Calculated properties

r2SCAN predicts that Ru$_{7}$U$_{4}$B$_{6}$ (Im$\bar{3}$m, cubic) has a net magnetic moment of 0.17 μB per atom.
PBEsol predicts that neutral antisite molybdenum on the tungsten sublattice (Mo$_{W}$) in Mo$_{5}$WN$_{3}$ (P3m1, trigonal) (36 atoms per supercell, pure elements as reference) has a formation energy of -0.23 eV.
r2SCAN + SOC gives Ta$_{2}$MnSe$_{5}$ (Cmcm, orthorhombic) a bound on the energy product of 8 kJ/m³ and a spin magnetisation of 0.20 T.
PET-OMat-S (machine-learned potential) gives ZnAg$_{2}$SiTe$_{4}$ (I$\bar{4}$, tetragonal) (remark: without LO-TO splitting) a highest zone-center phonon frequency of 321 cm⁻¹.
HSE06 gives C6H4F2 (P21/c) a calculated band gap of 5.45 eV.
revPBE0 predicts that MoLi$_{2}$OF$_{5}$ (Cm, monoclinic) has a calculated band gap of 4.16 eV.
HSE06 gives Bi$_{2}$Ag$_{3}$Rb$_{2}$Cs (R$\bar{3}$m, rhombohedral) a calculated band gap of 1.55 eV.
PBEsol+SOC predicts that MgAgCu2 (P4/mmm) (on the lattice of MgRhCu2) has a density of states within about 0.2 eV of the Fermi level of 0.295 states/eV per atom and a mean Fermi velocity of 9.910 10⁵ m/s.